anatase titanium dioxide, vacancy-mediated Zr diffusion on the Ti sublattice, q=-4
functional: RPA+ on r2SCAN's orbitals
remark: The r2SCAN search in 96 sites also met a path whose top is at only about 2.0 eV; this method missed its lab check
migration barrier in all three dimensions: 2.46 eV

Ta3VW2 (P4/mmm)
functional: DFT (r2SCAN)
PDOS(EF) of tantalum 5d orbitals per eV per atom of Ta: 0.71
PDOS(EF) of vanadium 3d orbitals per eV per atom of V: 1.28
PDOS(EF) of tungsten 5d orbitals per eV per atom of W: 0.68

orthorhombic Y5CoAg2 (Pbam)
functional: DFT (r2SCAN)
enthalpy of formation: -0.2 eV/atom

R-3m TlBiTe2(0001) on P-6m2 InSe(0001)
functional: r2SCAN+rVV10
interfacial work of separation: 0.184 J/m2
shortest interatomic distance across the interface: 3.25 Å
interface dipole: -0.207 eV

tetragonal RbLiBr2 (P4/nmm), Se incorporated on the Br sublattice (6-fold site), 1 of 16 replaced
functional: HISS
remark: doubtful: the cell's symmetry or starting geometry may have kept it from a lower structure
theoretical largest energy gap near the Fermi level: 3.846 eV
theoretical energy gap between occupied and unoccupied states: 0.000 eV

La3PbB (Pm-3m)
functional: DFT (PBEsol)
density of electronic states g(E) within roughly 0.2 eV on either side of the Fermi level: 0.579 states/eV per atom

monoclinic TlNpSn2I8 (P2/m)
functional: r2SCAN+U
enthalpy of formation: -0.8 eV/atom

tetragonal Rb2TcI4Br2 (I4/mmm)
functional: r2SCAN+rVV10
ab-plane effective electron mass: 2.4 m₀
electron effective mass along [001]: 2.5 m₀

trigonal Hf8Zn2C3N3 (P-3m1)
functional: DFT (r2SCAN)
volume per atom: 14 Å3/atom

TaRuCoGa (F-43m), (110) surface, 6.4 Å film
functional: hybrid DFT (HSE06)
remark: doubtful
WF: 4.5 eV

a-Zr0.31Ti0.28Al0.26Hf0.15O1.87
functional: r2SCAN with HSE06's shift
remark: a learned potential made the glass
theoretical band gap energy by the Tauc method: 4.34 eV
refractive index at 633 nm: 2.119

tetragonal Cs2GaCl5 (I4mm)
functional: PET-OMAD-S (machine-learned potential)
frequency of the lowest Γ-point optical mode (negative values denote imaginary frequencies): 36.76 1/cm

rhombohedral Y7CoCl12 (R-3)
functional: hybrid DFT (HSE06)
theoretical electronic band gap: 0.8 eV

trigonal CaInVF6 (P312)
functional: hybrid DFT (HSE06)
theoretical electronic band gap: 3.4 eV

Ca3Pt3Al (Cmcm)
functional: DFT (r2SCAN)
free-carrier plasma frequency: 3.45 eV
root-mean-square Fermi velocity: 5.05 ×10⁵ m/s
ρ0 × λ: 22.8 ×10⁻¹⁶ Ω m²
lowest Drude plasma frequency: 2.47 eV
ħω_p (max): 4.45 eV
product of bulk resistivity and mean free path (ρ0λ) along the optimal axis: 15.8 ×10⁻¹⁶ Ω m²

tetragonal AlInP2(112) [zincblende (110)]/cubic Si(100) interface, fit 4
functional: r2SCAN+rVV10 with HSE06 band edges
valence-band offset (AlInP2 minus Si): -0.485 eV
conduction-band offset (AlInP2 minus Si): 0.586 eV